We ran r2SCAN meta-GGA on CeYP2 in R-3m and found that its mean Bader charge (Ce) is 1.68 e, its mean Bader charge (Y) is 1.86 e and its mean Bader charge (P) is -1.77 e.